First-principles data

Q: What does HSE06+SOC give for electrons in hexagonal WO3 (P6/mmm)?
A: The thermoelectric power (TEP) at 900 K with doping of 1e+18 per cubic centimetre is -646 μV/K, the thermoelectric power (TEP) at 900 K with doping of 1e+19 per cubic centimetre is -448 μV/K, the thermoelectric power (TEP) at 900 K with doping of 1e+20 per cubic centimetre is -252 μV/K and the thermoelectric power (TEP) at 900 K with doping of 1e+21 per cubic centimetre is -74 μV/K.